Q: What does r2SCAN with HSE06 band edges give for the Ni_Sr defect in monoclinic strontium selenite [P2₁/m] (in the growth that favours it most)?
A: The formation energy in the 0 charge state with the Fermi level at the valence band maximum is 1.57 eV, the formation energy in the -1 charge state with the Fermi level at the valence band maximum is 5.33 eV and the formation energy in the -2 charge state with the Fermi level at the valence band maximum is 9.35 eV.

Q: What does r2SCAN with HSE06 band edges give for Ba vacancy in BaCu2O2 [I41/amd] (in the growth that favours it most) (remark: further charges may be stable)?
A: The formation energy in the -2 charge state with the Fermi level at the valence band maximum is 2.54 eV.